Simulation summary

| Crystal | Symmetry | System | Method | Vertical relaxation of surface silver (negative towards the centre of the slab) [Å] |
|---|---|---|---|---|
| orthorhombic Ag1 Se2 Y1 | P2₁2₁2₁ | (011) slab, terminated by Ag over Se | r2SCAN | -1.08 |